{"formula": "TeO2/BiTeI bilayer", "xc": "HSE06 with r2SCAN's spin-orbit shift", "calculated band gap of BiTeI [eV]": 1.17, "calculated band gap of TeO2 [eV]": 3.67}
{"formula": "ZrSeS/ZrS2 bilayer", "xc": "HSE06 with r2SCAN's spin-orbit shift", "calculated band gap of ZrS2 [eV]": 1.98, "calculated band gap of ZrSeS [eV]": 1.38}
{"formula": "SnS2/SnSe2 bilayer", "xc": "HSE06 with r2SCAN's spin-orbit shift", "calculated band gap of SnSe2 [eV]": 1.45, "calculated band gap of SnS2 [eV]": 2.46}
{"formula": "WSTe/MoSeS bilayer", "xc": "HSE06 with r2SCAN's spin-orbit shift", "remark": "unreliable, as it has next to no gap", "calculated band gap of MoSeS [eV]": 1.94, "calculated band gap of WSTe [eV]": 1.65}
{"formula": "LaOBr on MoSi2N4", "xc": "HSE06 with r2SCAN's spin-orbit shift", "calculated band gap of MoSi2N4 [eV]": 2.40, "calculated band gap of LaOBr [eV]": 5.54}
{"formula": "arsenene/HgI2 bilayer", "xc": "HSE06 with r2SCAN's spin-orbit shift", "calculated band gap of HgI2 [eV]": 2.56, "calculated band gap of arsenene [eV]": 2.12}
{"formula": "ZrSe2/ZrS2 bilayer", "xc": "HSE06 with r2SCAN's spin-orbit shift", "calculated band gap of ZrS2 [eV]": 1.981, "calculated band gap of ZrSe2 [eV]": 1.075}
{"formula": "W0.5Mo0.5S2/ZrS2 bilayer", "xc": "HSE06 with r2SCAN's spin-orbit shift", "calculated band gap of ZrS2 [eV]": 1.981, "calculated band gap of W0.5Mo0.5S2 [eV]": 2.051}
{"formula": "PtS2/MoS2 bilayer", "xc": "HSE06 with r2SCAN's spin-orbit shift", "calculated band gap of MoS2 [eV]": 2.07, "calculated band gap of PtS2 [eV]": 2.62}
{"formula": "phosphorene/HfS3 bilayer", "xc": "HSE06 with r2SCAN's spin-orbit shift", "calculated band gap of HfS3 [eV]": 1.94, "calculated band gap of phosphorene [eV]": 1.55}
{"formula": "MoSe2/MgAl2Se4 bilayer", "xc": "HSE06 with r2SCAN's spin-orbit shift", "calculated band gap of MgAl2Se4 [eV]": 2.10, "calculated band gap of MoSe2 [eV]": 1.79}
{"formula": "CdPSe3/BiTeCl bilayer", "xc": "HSE06 with r2SCAN's spin-orbit shift", "calculated band gap of BiTeCl [eV]": 1.54, "calculated band gap of CdPSe3 [eV]": 2.37}
{"formula": "CH/InSe bilayer", "xc": "HSE06 with r2SCAN's spin-orbit shift", "calculated band gap of InSe [eV]": 2.39, "calculated band gap of CH [eV]": 4.32}
{"formula": "Bi2Se3 on WSe2", "xc": "HSE06 with r2SCAN's spin-orbit shift", "remark": "unreliable, as it has next to no gap", "calculated band gap of WSe2 [eV]": 1.72}
{"formula": "YOI/BiOBr bilayer", "xc": "HSE06 with r2SCAN's spin-orbit shift", "calculated band gap of BiOBr [eV]": 3.08, "calculated band gap of YOI [eV]": 4.44}
{"formula": "ZnPS3/GaS bilayer", "xc": "HSE06 with r2SCAN's spin-orbit shift", "calculated band gap of GaS [eV]": 3.297, "calculated band gap of ZnPS3 [eV]": 3.430}